Calculated properties

Y₃Ir₂Si₂ (Cmcm, #63), 193Ir nuclear gamma resonance (NGR) spectrum; DFT-r2SCAN; mean isomer shift δ with respect to metallic iridium 1.18 mm/s
Sc₅Ir₄Au (P4/mmm, #123), 193Ir nuclear gamma resonance (NGR) spectrum; DFT-r2SCAN; mean isomer shift δ with respect to metallic iridium 1.23 mm/s
Fe₄RuIr₃ (I4/mmm, #139), 193Ir nuclear gamma resonance (NGR) spectrum; DFT-r2SCAN; mean isomer shift δ with respect to metallic iridium 0.30 mm/s